Computed values

Hg₅As₂I₄ (space group I-4, #82), carriers: electrons by PBEsol, with HSE06's band energies → electron mobility from full matrix elements, along the best axis 280 cm²/(V s), electron mobility in the basal plane, where the crystal is tetragonal, trigonal or hexagonal 280 cm²/(V s), electron mobility along c, where the crystal is tetragonal, trigonal or hexagonal 250 cm²/(V s), weighted electron mobility, the mobility times the density-of-states mass to the power 3/2 15 cm²/(V s), momentum relaxation time of electrons 24 fs, size of the Seebeck coefficient with 10¹⁸ electrons per cm³, by that model 270 μV/K
chalcopyrite CuGaS₂, carriers: electrons by PBEsol, with HSE06's band energies → electron mobility from full matrix elements, along the best axis 900 cm²/(V s), electron mobility in the basal plane, where the crystal is tetragonal, trigonal or hexagonal 900 cm²/(V s), electron mobility along c 840 cm²/(V s), weighted electron mobility, the mobility times the density-of-states mass to the power 3/2 78 cm²/(V s), momentum relaxation time of electrons 100 fs, size of the Seebeck coefficient with 10¹⁸ electrons per cm³, by that model 240 μV/K